PBEsol+D3(BJ) gives Mg5ZnO6 in Cmmm, No. 65 a conventional cell volume (Z = 2) of 223.4 Å³.